Simulation summary

Q: What does r2SCAN meta-GGA give for Tl2Pd3S4 (space group Fmmm)?
A: The magnetic moment is 0.00 μB/formula unit.

Task: estimate the r2SCAN+U result for Cs2CrH4F10 (space group P2_1/c).
Answer: magnetic moment 2.00 μB/formula unit

Q: What does HSE06+D3 give for α-PbF2 (space group Pnma)?
A: The magnetic moment is 0.00 μB/formula unit.

Task: estimate the rev-vdW-DF2 result for KMoCl4 (space group C2).
Answer: magnetic moment 0.00 μB/formula unit

Q: What does HSEsol give for CrNiP (space group P-62m)?
A: The magnetic moment is 3.07 μB/formula unit.

Task: estimate the HSE06 hybrid DFT result for GdAgGa2Al (space group I-4m2) (remark: another spin order may be lower).
Answer: magnetic moment 7.17 μB/formula unit

Q: What does r2SCAN meta-GGA give for Ca2NiAs2O8 (space group C2/m)?
A: The magnetic moment is 0.00 μB/formula unit.

Task: estimate the r2SCAN+rVV10 result for MoNi2P3 (space group P-6m2).
Answer: magnetic moment 0.00 μB/formula unit

Q: What does GGA-PBEsol give for La3YSb2 (space group P-4m2)?
A: The magnetic moment is 0.00 μB/formula unit.

Task: estimate the r2SCAN+U result for ZnCoFe4O8 (space group R3m).
Answer: magnetic moment 13.00 μB/formula unit

Task: estimate the AM05 result for Mn2Fe3 (space group Fmmm) (remark: another spin order may be lower).
Answer: magnetic moment 8.09 μB/formula unit

Q: What does GGA-PBEsol give for CuScBiCrO6 (space group Cm) (remark: another spin order may be lower)?
A: The magnetic moment is 1.01 μB/formula unit.